Calculated properties

With GGA-PBEsol, we obtain for vanadium niobium selenide (VNbSe$_4$) (space group Cmmm, orthorhombic) a conventional cell volume (12 atoms) of 253.5 Å³.
With r²SCAN+SOC, we obtain for Hf$_2$Zr$_2$CN$_3$ (space group Cmmm, orthorhombic) a conventional cell volume of 192.9 Å³, a number of atoms in the cell of 16 and a volume per atom of 12.05 Å³.
With HSE, we obtain for lithium zirconium nitride (LiZr$_2$N$_3$) (space group Cmcm, orthorhombic) a conventional cell volume of 329.0 Å³ and a number of atoms in the cell of 24.
With r²SCAN, we obtain for intermetallic Co$_4$Ir$_3$ (space group R$\bar{3}$m, rhombohedral) a conventional cell volume (hexagonal axes, Z = 3) of 265.0 Å³.
Calculations on intermetallic HfNb (space group Cm, monoclinic) with GGA-PBEsol yield a conventional cell volume (Z = 6) of 232.8 Å³.
With GGA-PBEsol, we obtain for intermetallic TaNb$_3$Ir$_2$Al$_6$ (space group P3m1, trigonal) a conventional cell volume of 182.7 Å³, a number of atoms in the cell of 12 and a volume per atom of 15.23 Å³.
With r²SCAN, we obtain for NaReO4 (space group I41/a) a conventional cell volume (Z = 4) of 330.7 Å³ and a volume per atom of 13.78 Å³.
Calculations on Na$_2$TlSbO$_4$ (space group I$\bar{4}$2m, tetragonal) with HSE yield a conventional cell volume of 276.7 Å³ and a number of formula units Z of 2.
With PET-OMat-S (machine-learned potential), we obtain for In$_4$AlN$_2$Sb$_3$ (space group R3m, rhombohedral) a conventional cell volume (hexagonal axes) of 780.2 Å³ and a number of formula units Z of 3.
With GGA-PBEsol, we obtain for SnGeSi (space group P3m1, trigonal) a conventional cell volume of 153.4 Å³ and a number of atoms in the cell of 6.
With r²SCAN, we obtain for intermetallic TaMo$_5$ (space group Cmmm, orthorhombic) a conventional cell volume of 191.6 Å³, a number of formula units Z of 2 and a volume per atom of 15.97 Å³.
With PET-MAD-S 1.6 (machine-learned potential), we obtain for VTi3Si2Ge2 (space group Pmmm) a conventional cell volume of 117.9 Å³ and a number of atoms in the cell of 8.